Simulation summary

compound; space group; case; experiment; functional; remark; result
hexagonal Na₃Ba₃SbAs₂; P-62m; -; -; r2SCAN+rVV10; -; "electron density of states mass 0.49 m_e; effective density of conduction states at 300 K 8.5e+18 per cm³; distance to the next conduction band 0.40 eV; hole mass 0.41 m_e; hole density of states mass 0.49 m_e; effective density of valence states at 300 K 8.7e+18 per cm³"
KAsF6; R-3; -; -; r²SCAN; -; "energy above hull 0.0 meV/atom; cohesive energy 3.77 eV/atom; density 3.43 g/cm³"
tetragonal Sr₂AgBi; P4/mmm; P4/mmm (form 2) before relaxation; -; GGA-PBEsol; -; volume 31.1 Å³ per atom
orthorhombic CaSc₂O₄ (calcium scandate); Pnma; electron transport; -; HSE06+SOC; -; "highest power factor over relaxation time (300 K) 4.8 ×10¹⁰ W/(m K² s); highest power factor over relaxation time (600 K) 13 ×10¹⁰ W/(m K² s); highest power factor over relaxation time (900 K) 21 ×10¹⁰ W/(m K² s)"
orthorhombic IrAsSe; Pca2₁; calculated at 300 K; -; r²SCAN; -; "median free path (heat carriers) 130 nm; median speed (heat carriers) 2.9 km/s; median lifetime (heat carriers) 40 ps"
BeGeP2; I-42d; -; -; r2SCAN+SOC; The undoped crystal's own electrons and holes change the coefficient by 10 μV/K or more up to 10¹⁸ per cm³ at 900 K, and the second set's often at heavier doping and lower temperature too. Those values hang on the gap, and on giving electrons and holes the same relaxation time. r2SCAN usually makes a gap too narrow. HSE06 gives these bands a gap of 1.58 eV; "undoped conductivity over relaxation time (600 K) 0.00013 ×10¹⁸ per Ω m s; undoped conductivity over relaxation time (900 K) 0.0098 ×10¹⁸ per Ω m s"
alpha-zirconium monosilicide; -; -; band gap 0 eV (B27, metallic, no gap); LAK; -; calculated band gap 0.00 eV
C2/m TaSb2(10-1) on P63/mmc Ru(0001); -; -; -; r2SCAN+rVV10; -; "work of separation 2.47 J/m²; shortest distance across 2.55 Å; contact potential -0.257 eV"